DFT results

| crystal | space group | functional | result |
|---|---|---|---|
| Ba2PN3 | Cmce | r²SCAN | m*_DOS (electrons) 1.8 m0; effective DOS N_c (T = 300 K) 6.3e+19 cm^-3; splitting between the lowest and second-lowest conduction bands 0.52 eV; effective mass of holes 1.7 m0; hole DOS mass m_dh 4.6 m0; hole effective density of states (Nv) at 300 K 2.5e+20 cm^-3 |
| SrCeS3 | Pnma | r²SCAN | m*_DOS (electrons) 19 m0; effective DOS N_c (T = 300 K) 2.1e+21 cm^-3; splitting between the lowest and second-lowest conduction bands 0.00 eV; effective mass of holes 1.4 m0; hole DOS mass m_dh 1.4 m0; hole effective density of states (Nv) at 300 K 4e+19 cm^-3 |
| Tl2ReI2Br4 | C2/m | r2SCAN+rVV10 | m*_DOS (electrons) 1.5 m0; effective DOS N_c (T = 300 K) 4.4e+19 cm^-3; energy separation to the next conduction band of the same spin 0.09 eV; effective mass of holes 3.0 m0; hole DOS mass m_dh 4.1 m0; hole effective density of states (Nv) at 300 K 2.1e+20 cm^-3 |
| Pb2TiO(SeO3)2ClF | P21 | r²SCAN | m*_DOS (electrons) 5.5 m0; effective DOS N_c (T = 300 K) 3.2e+20 cm^-3; splitting between the lowest and second-lowest conduction bands 0.32 eV; effective mass of holes 3.8 m0; hole DOS mass m_dh 6.0 m0; hole effective density of states (Nv) at 300 K 3.7e+20 cm^-3 |
| LiPbF3 | R3c | r²SCAN | m*_DOS (electrons) 1.1 m0; effective DOS N_c (T = 300 K) 2.9e+19 cm^-3; splitting between the lowest and second-lowest conduction bands 1.23 eV; effective mass of holes 2.0 m0; hole DOS mass m_dh 8.6 m0; hole effective density of states (Nv) at 300 K 6.3e+20 cm^-3 |
| Sr2YbOsO6 | P2_1/c | r²SCAN | m*_DOS (electrons) 8.4 m0; effective DOS N_c (T = 300 K) 6.1e+20 cm^-3; energy separation to the next conduction band of the same spin 0.62 eV; effective mass of holes 3.7 m0; hole DOS mass m_dh 4.9 m0; hole effective density of states (Nv) at 300 K 2.7e+20 cm^-3 |
| NaAg2SnF8 | P2/m | r2SCAN+rVV10 | m*_DOS (electrons) 22 m0; effective DOS N_c (T = 300 K) 2.7e+21 cm^-3; energy separation to the next conduction band of the same spin 1.85 eV; effective mass of holes 36 m0; hole DOS mass m_dh 21 m0; hole effective density of states (Nv) at 300 K 2.5e+21 cm^-3 |
| Y3AsSe6 | Cmc2_1 | r2SCAN+rVV10 | m*_DOS (electrons) 0.86 m0; effective DOS N_c (T = 300 K) 2e+19 cm^-3; splitting between the lowest and second-lowest conduction bands 0.85 eV; effective mass of holes 1.5 m0; hole DOS mass m_dh 3.3 m0; hole effective density of states (Nv) at 300 K 1.5e+20 cm^-3 |
| GaSiAsTe | P3m1 | r2SCAN+rVV10 | m*_DOS (electrons) 0.67 m0; effective DOS N_c (T = 300 K) 1.4e+19 cm^-3; splitting between the lowest and second-lowest conduction bands 0.32 eV; effective mass of holes 0.27 m0; hole DOS mass m_dh 0.42 m0; hole effective density of states (Nv) at 300 K 6.8e+18 cm^-3 |
| KMnCrF6 | P-31c | r2SCAN+U | m*_DOS (electrons) 20 m0; effective DOS N_c (T = 300 K) 2.3e+21 cm^-3; energy separation to the next conduction band of the same spin 0.00 eV; energy separation to the opposite-spin conduction band minimum 0.86 eV; hole DOS mass m_dh 32 m0; hole effective density of states (Nv) at 300 K 4.4e+21 cm^-3 |
| Lu5Tc2O12 | C2/m | r²SCAN | m*_DOS (electrons) 1.8 m0; effective DOS N_c (T = 300 K) 5.8e+19 cm^-3; energy separation to the next conduction band of the same spin 1.49 eV; energy separation to the opposite-spin conduction band minimum 0.45 eV; effective mass of holes 7.0 m0; hole DOS mass m_dh 8.0 m0 |
| HgZnPdF6 | P-31c | r²SCAN | m*_DOS (electrons) 0.48 m0; effective DOS N_c (T = 300 K) 8.3e+18 cm^-3; energy separation to the next conduction band of the same spin 0.69 eV; effective mass of holes 14 m0; hole DOS mass m_dh 15 m0; hole effective density of states (Nv) at 300 K 1.4e+21 cm^-3 |